DFT-r2SCAN gives UNpGa (P-1) an average atomic basin volume of uranium from Bader analysis of 21.0 Å³, an average atomic basin volume of neptunium from Bader analysis of 19.7 Å³ and an average atomic basin volume of gallium from Bader analysis of 18.9 Å³. r²SCAN with HSE06 band edges predicts that a F-on-O substitution in In4Sn3O12 (P1) (Wyck. 1a, frac. coords. 0.08 0.59 0.91) (remark: further charges may be stable; Its formation energy is below zero at every Fermi level, so either the crystal takes up this defect in bulk, or a competing phase that would limit it isn't listed) has a (+1/0) charge transition level above the VBM of 2.74 eV and a (+1/0) charge transition level below the CBM of 0.01 eV. DFT-r2SCAN gives Ce3MgAlS7 (P63) a Ce 5d orbital occupancy per atom of 1.7, a Ce 4f orbital occupancy per atom of 1.2, a barycentre of the filled part of the Ce 4f band referenced to the valence band edge Ev of -0.26 eV, an Al 3p orbital occupancy per atom of 1.6, a S 3p orbital occupancy per atom of 4.8 and a barycentre of the filled part of the S 3p band referenced to the valence band edge Ev of -3.12 eV. DFT-r2SCAN predicts that Mg2TaAl5 (I4/mmm) has an interband part of Im ε(ω) at a photon energy of 0.5 eV of 40, an interband part of Im ε(ω) at a photon energy of 0.75 eV of 42, an interband part of Im ε(ω) at a photon energy of 1 eV of 32, an interband part of Im ε(ω) at a photon energy of 1.25 eV of 34, an interband part of Im ε(ω) at a photon energy of 1.5 eV of 42 and an interband part of Im ε(ω) at a photon energy of 2 eV of 34. DFT-r2SCAN gives cobalt diarsenide (CoAs2) (Pnnm) an elastic stiffness constant C11 of 286 GPa, an elastic stiffness constant C12 of 61.2 GPa, an elastic stiffness constant C13 of 125 GPa, an elastic stiffness constant C22 of 346 GPa, an elastic stiffness constant C23 of 55.3 GPa and an elastic stiffness constant C33 of 183 GPa. r²SCAN + SOC predicts that α-iron tetraphosphide (P21/c) (remark: The undoped crystal's own electrons and holes change the coefficient by 10 μV/K or more up to 10¹⁸ per cm³ at 900 K, and the second set's often at heavier doping and lower temperature too. Those values hang on the gap, and on giving electrons and holes the same relaxation time. r2SCAN usually makes a gap too narrow) has an undoped σ/τ along the least conducting axis at 600 K of 5e-05 ×10¹⁸ per Ω m s and an undoped σ/τ along the least conducting axis at 900 K of 0.0047 ×10¹⁸ per Ω m s. DFT-r2SCAN predicts that B4 magnesium selenide ((10-10) biaxial strain, ε = -2.4%) (remark: without LO-TO splitting) has a highest phonon wavenumber at q = 0 (without LO–TO splitting) of 305 cm^-1. DFT-r2SCAN predicts that Fe6Ge2Si (P-62m) has an average atomic basin volume of iron from Bader analysis of 11.3 Å³, an average atomic basin volume of germanium from Bader analysis of 14.9 Å³ and an average atomic basin volume of silicon from Bader analysis of 11.5 Å³. DFT-r2SCAN predicts that C14H16N2O6Zn (P-1) has a r2SCAN band gap without spin-orbit coupling of 3.02 eV. MVS predicts that CaWMnP2 (I-4m2) (uniaxial strain ∥ [100]: +2%) has a magnetic moment of 0.6 μB per atom. DFT-r2SCAN predicts that the complex formed by a native C interstitial and a H interstitial in 4H-carborundum (P63mc) has a pairing energy (> 0 is attractive) for C_i[0] + H_i[+1] ⇌ (C_i–H_i)[+1] of 2.51 eV, a pairing energy (> 0 is attractive) for C_i[+1] + H_i[-1] ⇌ (C_i–H_i)[0] of 3.08 eV and a pairing energy (> 0 is attractive) for C_i[0] + H_i[-1] ⇌ (C_i–H_i)[-1] of 1.93 eV. r²SCAN + SOC predicts that Ba2CeF8 (C2/m) has a r2SCAN+SOC band gap of 2.17 eV. DFT-r2SCAN predicts that ScTi3Fe8 (R3m) has a local magnetic moment on Sc of -0.55 μB. r²SCAN+rVV10 gives Si3S4 (P212121) a volume of 24 Å3/atom. r²SCAN and r²SCAN+rVV10 gives Zn2TeSe (R3m) (remark: signs depend on the cell's orientation) an electronic EO coefficient r33^el of -3.99 pm/V, an electronic EO coefficient r22^el of 2.20 pm/V, an electronic EO coefficient r13^el of 1.41 pm/V and an electronic EO coefficient r51^el of 1.41 pm/V. DFT-r2SCAN predicts that Y3Pd3In2Sn (Amm2) has a bulk elastic modulus of 98 GPa.